First-principles data

With DFT (r2SCAN), we obtain for Al1 Ni4 Ti1 in F-43m a cell volume (Z = 4) of 286.6 Å³. Calculations on N5 Ti4 Zr1 in I4/mmm with GFN1-xTB (tight binding) yield a cell volume V of 187.4 Å³ and a number of formula units Z of 2.